Compound	Space group	System	Method	Result
BaCu3O4	Cmmm	-	DFT (r2SCAN)	44 component of the elastic stiffness tensor in Voigt notation 16.7 GPa; 55 component of the elastic stiffness tensor in Voigt notation 20.2 GPa; 66 component of the elastic stiffness tensor in Voigt notation 59.9 GPa
Sc2AuSi	Amm2	-	DFT (r2SCAN)	free-carrier plasma frequency 2.93 eV; rms Fermi velocity ⟨v_F²⟩^(1/2) 4.55 ×10⁵ m/s; ρ_0λ product 27.2 ×10⁻¹⁶ Ω m²; min. plasma freq. 2.01 eV; Drude plasma energy (maximum over directions) 4.17 eV; product of bulk resistivity and mean free path (ρ_0λ) along the optimal axis 14.7 ×10⁻¹⁶ Ω m²
Li8N2Se	I41md	Fe_Li, 4a site at x = 0, y = 0, z = 0.42, growth conditions giving the lowest defect formation energy	r²SCAN with HSE06 band edges	E_form at the VBM (q = +3) -1.72 eV; E_form at the VBM (q = +2) -1.31 eV; E_form at the VBM (q = +1) -0.47 eV; E_form at the VBM (q = 0) 1.15 eV; E_form at the VBM (q = -1) 4.59 eV
La2CoCrO6	R-3	-	r²SCAN+U	rms thermal displacement of La atoms parallel to c at 298 K 0.069 Å; rms thermal displacement of La atoms normal to the c axis at 298 K 0.067 Å; rms thermal displacement of Co atoms parallel to c at 298 K 0.050 Å; rms thermal displacement of Co atoms normal to the c axis at 298 K 0.051 Å; rms thermal displacement of Cr atoms parallel to c at 298 K 0.053 Å; rms thermal displacement of Cr atoms normal to the c axis at 298 K 0.053 Å